Simulation summary

With r²SCAN, we obtain for orthorhombic Ir₂PdGe (iridium palladium germanide) (#63) an E_form of -0.09 eV atom⁻¹.

With r²SCAN, we obtain for orthorhombic BiV₃O₉ (bismuth vanadium oxide) (#20) an E_form of -2.27 eV atom⁻¹.

With r2SCAN+rVV10, we obtain for NaAgS5 (P2/c) an E_form of -0.29 eV atom⁻¹.

With r²SCAN, we obtain for monoclinic Co₃GaGe₃ (cobalt gallium germanide) (#5) an E_form of -0.04 eV atom⁻¹.

Calculations on Ni2Cu2Zn7 (Imm2) with r²SCAN yield an E_form of -0.12 eV atom⁻¹.

With r2SCAN+rVV10, we obtain for triclinic C₃₂H₂₈N₆NiO₄ (#2) an E_form of -0.05 eV atom⁻¹.

Calculations on trigonal CsLa(SO₄)₂ (#147) with r²SCAN yield an E_form of -2.24 eV atom⁻¹.

Calculations on TeS (P3221) (no spin) with r2SCAN+rVV10 yield an E_form of 0.05 eV atom⁻¹.

With r²SCAN, we obtain for tetragonal Mg-Ni-Rh compound Mg₄NiRh (#97) an E_form of -0.26 eV atom⁻¹.

Calculations on Zr3N (P6322) with r²SCAN yield an E_form of -1.05 eV atom⁻¹.

Calculations on monoclinic K₂CoBr₂F₂ (#12) with r2SCAN+U yield an E_form of -2.11 eV atom⁻¹.

Calculations on monoclinic Rb₃AcPu₂O₉ (rubidium actinium plutonium oxide) (#5) with r2SCAN+U yield an E_form of -2.66 eV atom⁻¹.

With DFT-LDA, we obtain for tetragonal Pd-Ag-Sn compound PdAgSn₄ (#123) an E_form of -0.17 eV atom⁻¹.

Calculations on TlCoFe2Br8 (P1) with r2SCAN+U+rVV10 yield an E_form of -0.69 eV atom⁻¹.

With PET-OMat-S (machine-learned potential), we obtain for Ca2Pd2Ga (Fdd2) an E_form of -0.77 eV atom⁻¹.

Calculations on orthorhombic Y-Au-Sn compound Y₂AuSn (#38) with r²SCAN yield an E_form of -0.91 eV atom⁻¹.

With r2SCAN+D3(BJ), we obtain for monoclinic NbW₂S₃Te₃ (#8) an E_form of -0.64 eV atom⁻¹.

Calculations on a two-dimensional crystal of monoclinic Bi₄Sb₂Se₄Te₅ (#8) (layer number N = 1) with rVV10 yield an E_form of -0.16 eV atom⁻¹.

With r²SCAN, we obtain for Sr4YN3 (R-3m) an E_form of -0.95 eV atom⁻¹.

With LAK, we obtain for hexagonal Nb-W-Ir compound NbWIr₆ (#187) an E_form of -0.53 eV atom⁻¹.

Calculations on BaSF6 (C2) with GGA-PBEsol yield an E_form of -2.46 eV atom⁻¹.

Calculations on hexagonal ordered Ba₀.₅Ca₀.₅As (#187) with SG4 yield an E_form of -1.03 eV atom⁻¹.

Calculations on Al4PAs2Sb (P-42m) with GGA-PBEsol yield an E_form of -0.35 eV atom⁻¹.

Calculations on Y2Re3Si5 (P4/mnc) with r²SCAN yield an E_form of -0.63 eV atom⁻¹.